DFT results

At the Meep, on r2SCAN level, bismuth iridate (Bi2Ir2O7) in Fd-3m, no. 227 (gap: HSE06, wavelength: 248, period: 100, width: 30, height: 150) shows a wire-grid extinction ratio (ER) at λ = 248 nm of 44.2 dB and a pass-axis transmittance of the wire grid at 248 nm of 42 %.